Within a calculation of effective masses (r²SCAN on HSE06's structure, without spin-orbit coupling), Sr2BiTaO6 (space group P-1) is found to have an effective hole mass mh* along the direction of smallest mass of 0.69 mₑ, a hole effective mass in the heaviest direction of 1.74 mₑ, an energy separation between the highest and second-highest valence bands at the VBM k-point of 0.04 eV, a minimum energy separation to the next conduction band for states near the CBM of 0.24 eV, a smallest separation ΔE_min to the next band for near-edge hole states of 0.00 eV and an abs(Ec↑ − Ec↓) of 0.00 eV.

Within a calculation of effective masses (r²SCAN on HSE06's structure, without spin-orbit coupling), Ba2CdAs2 (space group Cmc2_1) is found to have an effective hole mass mh* along the direction of smallest mass of 0.24 mₑ, a hole effective mass in the heaviest direction of 1.28 mₑ, an energy separation between the highest and second-highest valence bands at the VBM k-point of 0.19 eV, a minimum energy separation to the next conduction band for states near the CBM of 0.79 eV, a smallest separation ΔE_min to the next band for near-edge hole states of 0.13 eV and a direction-averaged effective mass of electrons or holes, whichever is heavier (r2SCAN) of 0.49 mₑ.

Within r2SCAN, Mn3Sb2 (space group P4_2/nmc) is found to have an effective hole mass mh* along the direction of smallest mass of 0.82 mₑ, a hole effective mass in the heaviest direction of 2.38 mₑ, a hole density-of-states effective mass of 3.59 mₑ, an energy separation between the highest and second-highest valence bands at the VBM k-point of 0.26 eV, a smallest separation ΔE_min to the next band for near-edge hole states of 0.00 eV and an absolute VBM offset between spin channels of 0.00 eV.

Within a calculation of effective masses (r²SCAN on HSE06's structure, without spin-orbit coupling), Zn3TeO6 (space group R3) is found to have an effective hole mass mh* along the direction of smallest mass of 2.91 mₑ, a hole effective mass in the heaviest direction of 7.17 mₑ, an energy separation between the highest and second-highest valence bands at the VBM k-point of 0.10 eV, a smallest r²SCAN direct gap between the first and second conduction bands near the band edge of 4.28 eV and a smallest separation ΔE_min to the next band for near-edge hole states of 0.00 eV.

Within a calculation of effective masses (r²SCAN on HSE06's structure, without spin-orbit coupling), CuBeGe2SiAs5 (space group P1) is found to have an effective hole mass mh* along the direction of smallest mass of 0.12 mₑ, a hole effective mass in the heaviest direction of 2.13 mₑ, an energy separation between the highest and second-highest valence bands at the VBM k-point of 0.13 eV, a minimum energy separation to the next conduction band for states near the CBM of 0.38 eV, a smallest separation ΔE_min to the next band for near-edge hole states of 0.05 eV and a direction-averaged effective mass of electrons or holes, whichever is heavier (r2SCAN) of 0.25 mₑ.

Within a calculation of effective masses (r²SCAN on HSE06+D3's structure, without spin-orbit coupling), ScAlSe3 (space group Ama2) is found to have an effective hole mass mh* along the direction of smallest mass of 0.24 mₑ, a hole effective mass in the heaviest direction of 2.51 mₑ, an energy separation between the highest and second-highest valence bands at the VBM k-point of 0.20 eV, a minimum energy separation to the next conduction band for states near the CBM of 0.05 eV, a smallest separation ΔE_min to the next band for near-edge hole states of 0.10 eV and an abs(Ec↑ − Ec↓) of 0.00 eV.